thallium cadmium chloride (Tl2CdCl4) (I4/mmm) by DFT (PBEsol) -> electron effective mass m* 0.36 m0
cesium iridium arsenide (CsIr2As2) (I4/mmm) by DFT (PBEsol) -> net magnetization 0.00 μ_B/atom
silver bismuth fluoride (AgBi2F12) (P-1) by r2SCAN+rVV10 -> crystallographic density D_x 5.86 g/cm3, energy above the lowest-energy combination of other phases -12 meV atom⁻¹, cohesive energy 3.13 eV/atom
α-MoCl5 (C2/m) by r2SCAN+U+rVV10 -> net magnetization 0.17 μ_B/atom
Zr2NS (P-3m1) by r2SCAN+rVV10 -> crystallographic density D_x 6.40 g/cm3, cohesive energy 6.72 eV/atom, density of states at the Fermi level 0.664 per eV per atom
barium–oxygen pair in a film of Ga17In19N36 that is 10 nm thick by HSE06 with charge correction -> energy level above the valence-band maximum (VBM) 0.6772 eV
sodium palladium iodide (Na2PdI4) (P21/m), non-spin-polarized by r2SCAN+rVV10 -> volume per atom 36.3 Å^3/atom
copper nickel cobalt oxide (CuNiCo3O8) (Cm), element: Li by the filling of voids (a learned potential's choice of filling) -> number of Li atoms inserted per formula unit 1